| Formula | Theory | Remark | κAF at 100 K [W/m-K] | κAF at 150 K [W/m-K] | κAF at 200 K [W/m-K] | κAF at 250 K [W/m-K] | κAF at 400 K [W/m-K] | κAF at 500 K [W/m-K] |
|---|---|---|---|---|---|---|---|---|
| amorphous Si71Ba29 oxide | r²SCAN+rVV10 | a learned potential made the glass; this method failed its lab check; its conductivities tend to be low | 0.328 | 0.430 | 0.503 | 0.557 | 0.656 | 0.693 |